DFT results

crystal  symmetry  method  remark  magnetic moment per formula unit [μB]
K$_{2}$PbIn$_{2}$O$_{6}$  Cmcm  r²SCAN  -  0.00
Ta$_{3}$In  P4/mmm  r2SCAN+rVV10  -  0.00
Hg$_{5}$O$_{3}$BrF  P$\bar{1}$  r2SCAN+rVV10  -  0.00
CoNiHg2  P4/mmm  r²SCAN  another spin order may be lower  1.70